Computed values

r2SCAN gives rhombohedral OsEu6O12 (#148) a Drude plasma energy ħΩ_p of 0.52 eV, an RMS Fermi velocity of 0.43 ×10⁵ m/s, a product of resistivity and mean free path of 87.3 ×10⁻¹⁶ Ω m², a minimum plasma frequency of 0.50 eV, a largest principal plasma frequency of 0.56 eV and a best-axis ρλ of 76.1 ×10⁻¹⁶ Ω m².
r2SCAN+U predicts that Cs2TlNi2F7 (I4/mmm) has an ab-plane effective electron mass of 2.2 m_e.
r2SCAN with spin–orbit coupling predicts that holes in antifluorite magnesium stannide (remark: The undoped crystal's own electrons and holes change the coefficient by 10 μV/K or more up to 10¹⁹ per cm³ at 300 K, up to 10²⁰ at 600 K and up to 10²⁰ at 900 K, and the second set's often at heavier doping and lower temperature too. Those values, of which some even have their sign reversed, hang on the gap, and on giving electrons and holes the same relaxation time. r2SCAN usually makes a gap too narrow. HSE06 gives these bands a gap of 0.03 eV) has a Seebeck coefficient at 300 K and a carrier concentration of 1e+18 cm⁻³ of -20 uV/K, a Seebeck coefficient at 300 K and a carrier concentration of 1e+19 cm⁻³ of 129 uV/K, a Seebeck coefficient at 300 K and a carrier concentration of 1e+20 cm⁻³ of 89 uV/K and a Seebeck coefficient at 300 K and a carrier concentration of 1e+21 cm⁻³ of 31 uV/K.
optB88-vdW gives rhombohedral MgS2O6 (#146) a lowest zone-center optical phonon frequency (negative if imaginary) of 125.7 cm-1.
PBEsol gives orthorhombic Pd2GdSiGe (#63) a mean Ge–neighbor distance (5 nearest neighbors) of 2.490 Å.
r2SCAN+rVV10 predicts that KSnVTe4 (Pm) has an energy above the ground-state hull of 80 meV per atom, an E_coh per atom of 3.32 eV per atom, a ρ of 4.97 g/cm³ and a DFT+SOC formation energy of -0.551 eV per atom.
r2SCAN predicts that orthorhombic Al2GaIr2NiTi3 (#38) has a 4s orbital population per Ga atom (occupied states) of 1.2, a Ga 4s-band center vs. EF (occupied states) of -7.20 eV, a 4p orbital population per Ga atom (occupied states) of 2.5, a Ga 4p-band center vs. EF (occupied states) of -3.43 eV, a 3p orbital population per Al atom (occupied states) of 2.5 and an Al 3p-band center vs. EF (occupied states) of -3.42 eV.
LDA gives cubic plutonium monoantimonide (PuSb) (#225) (+2.25% biaxial (001) strain at constant perpendicular cell length) a D(E) averaged from about 0.2 eV below to about 0.2 eV above EF of 4.877 states/eV per atom, an average band velocity magnitude at EF of 0.587 10⁵ m/s, a spin polarization near the Fermi level of 97.45 %, a maximum site-projected spin moment of 4.816 μB, a strain energy Es of 17.17 meV per atom and a direction-averaged in-plane stress σip (positive for tension) of 3.888 GPa. Experiment gives unstrained PuSb (NaCl type, Fm-3m) an ordered moment of 0.75 μB (for Pu, ferromagnetic phase).
r2SCAN+U gives CuMgMn3O8 (C2/m) a spin splitting between the valence band edges of 0.38 eV and an opposite-spin CBM relative to the overall CBM of 1.71 eV.
PET-OMat-S (machine-learned potential) predicts that tetragonal Cu3Mg2Ba (#123) has a shear modulus (VRH average) of 18.35 GPa, an E_VRH of 48.46 GPa, an elastic modulus C11 of 52.42 GPa, an elastic modulus C12 of 40.75 GPa, an elastic modulus C13 of 31.34 GPa and an elastic modulus C33 of 102.7 GPa.
r2SCAN and r2SCAN+rVV10 gives orthorhombic CdLuCsTe3 (#63) a static relative permittivity of 11.8.
r2SCAN+rVV10 predicts that monoclinic Sn3Pb2Se6 (#12) has a density of electronic states at εF of 0.15 per eV per atom.
HSE06 with spin–orbit coupling gives the AlAs1−xPx (x = 0.1875)/In0.125Al0.1875Ga0.6875As heterojunction on a (001) GaAs substrate a CBM of In0.125Al0.1875Ga0.6875As relative to AlAs0.8125P0.1875 of 0.0284 eV, a VBM of AlAs0.8125P0.1875 relative to In0.125Al0.1875Ga0.6875As of -0.604 eV, a theoretical bandgap of AlAs0.8125P0.1875 of 1.96 eV and a theoretical bandgap of In0.125Al0.1875Ga0.6875As of 1.38 eV.
r2SCAN+rVV10 gives Pt(111) [Fm-3m]/LaNi2(111) [Fd-3m] a shortest nearest-neighbor distance across the interface of 2.48 Å and a contact potential difference of 2.37 eV.
PBEsol gives rhombohedral Li2SiSeO6 (#146) (in the Li2SiTeO6 lattice) a theoretical energy gap of 2.47 eV.
PBE0 predicts that monoclinic CeTl2P2S7 (#14) has a theoretical smallest valence-to-conduction band separation at the same k-point of 3.99 eV.
r2SCAN gives PdPt6In (P4/mmm) a mean imaginary part of the interband dielectric function from 800 to 2500 nm of 54.
r2SCAN gives triclinic Ta7C (#2) a heat of formation of -0.22 eV per atom.
r2SCAN+rVV10 predicts that MgBr2(0001) [P-3m1]/BN(0001) [P63/mmc] has a work of separation (WoS) of 0.254 J/m2, a shortest nearest-neighbor distance across the interface of 3.42 Å and an interface dipole barrier of 0.129 eV.
r2SCAN+rVV10 predicts that hexagonal BiPdBa (#194) has a zz component of the Ba electric-field-gradient tensor in its principal axis system of -3.89 ×10²¹ V/m², an EFG asymmetry (Ba) of 0.00, a size of the Ba NMR quadrupolar coupling CQ of 22.2 MHz, a highest Ba NQR frequency of 11.1 MHz, a zz component of the Pd electric-field-gradient tensor in its principal axis system of 2.75 ×10²¹ V/m² and an EFG asymmetry (Pd) of 0.00.
PET-OMat-S (machine-learned potential) predicts that tetragonal Ni2PdRu (#123) (remark: without LO-TO splitting) has a maximum zone-center phonon frequency (no LO-TO splitting) of 238 cm-1.
r2SCAN+rVV10 predicts that monoclinic C10H10Br4MnN2 (#15) has a 2p orbital population per C atom (occupied states) of 2.6, an occupied C 2p band center relative to the valence band maximum of -6.34 eV, a 4p orbital population per Br atom (occupied states) of 5.7 and an occupied Br 4p band center relative to the valence band maximum of -1.87 eV.
r2SCAN gives tetragonal B2AsP (#115) an energy above the ground-state hull of 29 meV per atom, an E_coh per atom of 4.94 eV per atom and a ρ of 4.19 g/cm³.
HSE06 with spin–orbit coupling predicts that holes in hexagonal Ba3As2P (#189) has a Seebeck coefficient at 300 K and a carrier concentration of 1e+18 cm⁻³ of 471 uV/K, a Seebeck coefficient at 300 K and a carrier concentration of 1e+19 cm⁻³ of 278 uV/K, a Seebeck coefficient at 300 K and a carrier concentration of 1e+20 cm⁻³ of 119 uV/K and a Seebeck coefficient at 300 K and a carrier concentration of 1e+21 cm⁻³ of 67 uV/K.
r2SCAN predicts that trigonal strontium dodecahydro-closo-dodecaborate (SrB12H12) (#159) has a vib. free energy (50 K) of 189 meV per atom, a vib. free energy (100 K) of 189 meV per atom, a vib. free energy (200 K) of 185 meV per atom, a vib. free energy (298 K) of 179 meV per atom, a vib. free energy (600 K) of 143 meV per atom and a vib. free energy (1000 K) of 56 meV per atom.
HSE06 with spin–orbit coupling predicts that the ZnxCd1−xSe (x = 0.1875)/Cd0.5Mg0.5S0.25Se0.5Te0.25 heterojunction on a (001) GaSb substrate has a CBM of Cd0.5Mg0.5S0.25Se0.5Te0.25 relative to Zn0.1875Cd0.8125Se of 0.557 eV, a VBM of Zn0.1875Cd0.8125Se relative to Cd0.5Mg0.5S0.25Se0.5Te0.25 of 0.00149 eV, a theoretical bandgap of Zn0.1875Cd0.8125Se of 1.44 eV and a theoretical bandgap of Cd0.5Mg0.5S0.25Se0.5Te0.25 of 2.00 eV.
r2SCAN predicts that orthorhombic K2SbCl3F2 (#19) has a 3p orbital population per Cl atom (occupied states) of 5.6, an occupied Cl 3p band center relative to the valence band maximum of -1.55 eV, a 2p orbital population per F atom (occupied states) of 5.6 and an occupied F 2p band center relative to the valence band maximum of -3.91 eV.
r2SCAN gives hexagonal barium oxide (BaO) (#186) a ρ of 4.89 g/cm³, an E_compound − E_competing phases of 83 meV per atom and an E_coh per atom of 5.12 eV per atom. In experiments on BaO (Fm-3m), the density is 5.992 g/cm³ and the cohesive energy is 233.3 kcal/mol.
r2SCAN gives orthorhombic CoMn3 (#71) a 3d orbital population per Mn atom (occupied states) of 5.6, a Mn 3d-band center vs. EF (occupied states) of -3.30 eV, a 3d orbital population per Co atom (occupied states) of 7.8 and a Co 3d-band center vs. EF (occupied states) of -2.33 eV.
r2SCAN gives tetragonal InTi2HfC (#123) an imaginary dielectric function ε2 (interband only) at 0.5 eV of 25, an imaginary dielectric function ε2 (interband only) at 0.75 eV of 24, an imaginary dielectric function ε2 (interband only) at 1 eV of 20, an imaginary dielectric function ε2 (interband only) at 1.25 eV of 16, an imaginary dielectric function ε2 (interband only) at 1.5 eV of 12 and an imaginary dielectric function ε2 (interband only) at 2 eV of 16.
r2SCAN predicts that 4H-silicon carbide (#186) has an electron Fröhlich coupling constant of 0.327, an electron polaron binding energy of 40 meV, a m*_pol (electron) of 0.38 m_e, a Fröhlich α (holes) of 0.587, a polaron binding energy Ep (holes) of 72 meV and a polaron-renormalized hole effective mass of 1.4 m_e.
r2SCAN+rVV10 predicts that monoclinic C4H7N9 (#14) has a nearest-neighbour H–N distance of 1.03 Å, a nearest-neighbour C–H distance of 1.09 Å, a first-neighbor distance r(N–N) of 1.31 Å and a nearest-neighbour C–N distance of 1.33 Å.